Calculated properties

Li2HfTiPt2Ga2 (space group P-4m2) / r2SCAN / hole effective mass mh* in the (001) plane: 0.88 m_e / mh* along c: 1.2 m_e
zinc-blende GaAs (space group F-43m), Ga on As's site next to Sn on Ga's site / HSE06 (remark: Ga_As–Sn_Ga(+1) can rearrange into a lower defect; shallow levels aren't counted) / highest stable charge state q_max: 1 e